Simulation summary

Crystal, Symmetry, Method, Remark, Formation energy [eV/atom]
Cu2AlCl6, "P-1, no. 2", r²SCAN+U+rVV10, -, -1.16
TlGeIO6, "P312, no. 149", r²SCAN, -, -0.89
C8H7NO2, "P21, no. 4", LDA, doubtful: it includes the strain energy of another functional's geometry, -0.30
FeN4, "C2/m, no. 12", r²SCAN, -, 0.43
La3Mg2Sb3O14, "R-3m, no. 166", r²SCAN, -, -2.68
Ba2MgIrO6, "R-3m, no. 166", r²SCAN, -, -2.28
HfV2Rh9, P-3m1, SevenNet-0 (machine-learned potential), -, -0.49
AuSnSb, P213, PET-MAD-S 1.6 (machine-learned potential), -, -0.11
YScAlN3, "P3m1, no. 156", vdW-DF-cx, doubtful: it includes the strain energy of another functional's geometry, -1.90
Rb3DyV2O8, "P-3m1, no. 164", r²SCAN, -, -2.80
HfSnO3, "P21/c, no. 14", HSE06, -, -2.65
K3Ba2N, "P-3m1, no. 164", r²SCAN, -, -0.24